According to DFT (LDA), HfTe2 in No. 227 has a volume of the conventional unit cell of 1375 Å³, a number of atoms in the cell of 48 and a volume per atom of 28.64 Å³.

At the DFT-r2SCAN level, ScCuAl2 in No. 123 shows a volume of the conventional unit cell (4 atoms) of 64.52 Å³ and a volume per atom of 16.13 Å³.

According to DFT-PBEsol, Ag4Cu3Al in No. 139 has a volume of the conventional unit cell (16 atoms) of 231.1 Å³ and a volume per atom of 14.44 Å³.

According to r2SCAN+rVV10, GeSe2 in No. 164 has a volume of the conventional unit cell of 69.01 Å³ and a number of formula units Z of 1.